Simulation summary

ScTiNi2Si2 in P21/m / r2SCAN / net magnetic moment μ: 0.00 μB/atom
SnNb₂O₆ in R3m / r2SCAN+rVV10 / net magnetic moment μ: 0.00 μB/atom
BaRh in R3̄m / r2SCAN / net magnetic moment μ: 0.35 μB/atom
Tl₂SeO₃ in Cm / r2SCAN+rVV10 / net magnetic moment μ: 0.00 μB/atom
Fe₂Co in P3̄m1 / r2SCAN / net magnetic moment μ: 2.40 μB/atom
Li₃AgB₄ in P6̄m2 / r2SCAN+rVV10 / net magnetic moment μ: 0.00 μB/atom
LiBeBO₃ in P6₃/m / r2SCAN / net magnetic moment μ: 0.00 μB/atom
K₂NaCrF₆ in Fm3̄m / r2SCAN+U (remark: the magnetic order is undecided) / net magnetic moment μ: 0.30 μB/atom
TcRu2B5 in P-6m2 / B3LYP / net magnetic moment μ: 0.00 μB/atom
K2ZnBr4 in P21 / r2SCAN+rVV10 / net magnetic moment μ: 0.00 μB/atom
Mn₅Br₆Cl₆ in P1 / r2SCAN+rVV10 / net magnetic moment μ: 1.35 μB/atom
Sc2Zr2MoTc7 in Pmmm / r2SCAN / net magnetic moment μ: 0.00 μB/atom
(H₃O)LuF₄ in Cc / PBE / net magnetic moment μ: 0.00 μB/atom
ordered Al₂Te₁.₅S₁.₅ in Cm / r2SCAN+rVV10 / net magnetic moment μ: 0.00 μB/atom
KNaSn in P6₃/mmc / PBEsol / net magnetic moment μ: 0.00 μB/atom
Sc₄NI₅ in C2/m / r2SCAN+rVV10 / net magnetic moment μ: 0.00 μB/atom